DFT results

formula; symmetry; theory; result
Ac2FeNaSe6; Fm-3m, #225; MS1; "unit cell volume 992.5 Å³; number of atoms in the cell 40"
zinc-blende GaN; F-43m, #216; RPBE+SOC; unit cell volume (8 atoms) 96.21 Å³
Mg2PbSe2Te; Cmc21, #36; PBEsol; "unit cell volume (24 atoms) 747.3 Å³; volume per atom 31.14 Å³"
BiNaO6Ti2; C2/m, #12; MACE-MPA-0 (machine-learned potential); "unit cell volume (20 atoms) 318.8 Å³; volume per atom 15.94 Å³"
AlBPt6Sr2; R-3m, #166; r2SCAN; "unit cell volume (hexagonal axes) 554.4 Å³; number of atoms in the cell 30"
FHI2KV; Pmmm, #47; PBEsol; "unit cell volume 143.3 Å³; number of atoms in the cell 6"
GaPtTa; P63/mmc, #194; MS0; unit cell volume (6 atoms) 92.21 Å³
CoCu4Nb; F-43m, #216; HSEsol; "unit cell volume 288.2 Å³; number of atoms in the cell 24"
Pt5ZnGa2; Cmmm; r2SCAN; "unit cell volume 235.0 Å³; number of formula units Z 2"
TlCl; Pm-3m; r2SCAN-L; "unit cell volume 56.98 Å³; number of atoms in the cell 2"
EuAl2H8; C2/m; r2SCAN; "unit cell volume (Z = 2) 269.5 Å³; volume per atom 12.25 Å³"
GaAl5Sb3As3; P3m1; r2SCAN; "unit cell volume 313.0 Å³; number of atoms in the cell 12"
gudmundite (FeSSb); -; PET-OMat-S (machine-learned potential); unit cell volume (Z = 4) 199.5 Å³
AuCu2Mg; I4/mmm, #139; SG4; unit cell volume (8 atoms) 113.4 Å³
NiCu3Al2; Cmmm; LDA; "unit cell volume 140.4 Å³; number of formula units Z 2"
ordered MgS0.8Te0.2; I4/m, #87; PBEsol; "unit cell volume 381.6 Å³; number of atoms in the cell 20"
L11 PtCu; R-3m; EAM (force field); unit cell volume (hexagonal axes, 6 atoms) 76.86 Å³
La3Zn2; Immm, #71; HSE06; "unit cell volume 290.8 Å³; number of atoms in the cell 10; volume per atom 29.08 Å³"
H4Mn3O9Si2; P31m, #157; r2SCAN+U+rVV10; unit cell volume (Z = 1) 187.4 Å³
TaSi5C6; P3m1; vdW-DF3-opt1; "unit cell volume 132.9 Å³; number of formula units Z 1"
AuGaTe2; I-42d, #122; MS1; unit cell volume (Z = 4) 472.3 Å³
AlNa2ScSe4; P2/m, #10; PBEsol; "unit cell volume (Z = 1) 173.9 Å³; volume per atom 21.74 Å³"
IrNa3O8Tl3; R-3m, #166; r2SCAN; "unit cell volume (hexagonal axes, 45 atoms) 632.7 Å³; volume per atom 14.06 Å³"
TaW7; C2/m, #12; PBEsol; "unit cell volume 254.0 Å³; number of atoms in the cell 16"